ScGa3N4 (Pm-3m) was studied in SevenNet-0 (machine-learned potential), where its cell volume V equals 82.51 Å³, its number of formula units Z equals 1 and its volume per atom equals 10.31 Å³. VFe2Pb3 (Cmmm) was studied in DFT-r2SCAN, where its cell volume V equals 252.1 Å³ and its number of formula units Z equals 2. WMo2C2O2 (R-3m) was studied in DFT-PBEsol, where its cell volume V (hexagonal axes) equals 473.8 Å³ and its number of atoms in the cell equals 42. Within DFT (LDA), Mg4ZrGeO8 (I-4) is found to have a cell volume V of 352.0 Å³ and a number of atoms in the cell of 28. K2CaCdBi2 (P-4m2) was studied in PET-MAD-S 1.6 (machine-learned potential), where its cell volume V (6 atoms) equals 218.8 Å³. Li7Nb2O9 (P-1) was studied in DFT-r2SCAN, where its cell volume V (18 atoms) equals 166.1 Å³ and its volume per atom equals 9.230 Å³. Within DFT-HSE06, PdSi2O5 (Pnma) is found to have a cell volume V of 636.2 Å³ and a number of atoms in the cell of 32. Sr2Al4Te5Se3 (P1) was studied in DFT-PBEsol, where its cell volume V equals 416.4 Å³ and its number of formula units Z equals 1.